With r²SCAN+U+rVV10, we obtain for Cd2VCl6 (R-3) an energy above hull of 48 meV/atom and a density of 3.80 g/cm³. Calculations on Rb2Ni2PtS4 (Fmmm) with r2SCAN yield an energy above hull of 10 meV/atom, a cohesive energy of 4.01 eV/atom, a density of 4.86 g/cm³ and a formation energy with spin-orbit coupling of -0.859 eV/atom. With r²SCAN+rVV10, we obtain for C6H8BaO10S2 (P-1) an energy above hull of 148 meV/atom, a cohesive energy of 4.81 eV/atom and a density of 2.57 g/cm³. With r²SCAN+rVV10, we obtain for Sr3GaAs3 (Cmce) an energy above hull of 0.0 meV/atom, a cohesive energy of 3.81 eV/atom and a density of 4.66 g/cm³. In the lab, Sr3GaAs3 (orthorhombic) shows a density of 4.63 g/cm³ (200 K, X-ray density). With r2SCAN, we obtain for Ba2GaHP4O14 (P-1) an energy above hull of 0.0 meV/atom, a cohesive energy of 5.44 eV/atom and a density of 4.14 g/cm³. With r2SCAN, we obtain for Na2Y2O(BO3)2 (P21/c) an energy above hull of 0.0 meV/atom, a cohesive energy of 6.31 eV/atom and a density of 3.99 g/cm³. With r²SCAN+U, we obtain for V4O5F7 (P1) an energy above hull of 12 meV/atom and a density of 3.50 g/cm³. Calculations on Li3ScI6 (C2) with r²SCAN+rVV10 yield an energy above hull of 6 meV/atom, a cohesive energy of 3.17 eV/atom, a density of 4.38 g/cm³ and a formation energy with spin-orbit coupling of -1.372 eV/atom. With r2SCAN, we obtain for CuGa2GeO6 (P1) an energy above hull of 63 meV/atom, a cohesive energy of 4.73 eV/atom and a density of 6.34 g/cm³. Calculations on C10H16Cu2I2NP (P-1) with r²SCAN+rVV10 yield an energy above hull of 106 meV/atom, a cohesive energy of 4.32 eV/atom, a density of 2.55 g/cm³ and a formation energy with spin-orbit coupling of -0.132 eV/atom. Calculations on KLi2AgI4 (I-42m) with r²SCAN+rVV10 yield an energy above hull of 50 meV/atom, a cohesive energy of 2.77 eV/atom, a density of 4.09 g/cm³ and a formation energy with spin-orbit coupling of -1.109 eV/atom. Calculations on Tl2PbPu3O12 (C2) with r2SCAN yield an energy above hull of 109 meV/atom, a cohesive energy of 4.88 eV/atom, a density of 8.41 g/cm³ and a formation energy with spin-orbit coupling of -2.105 eV/atom.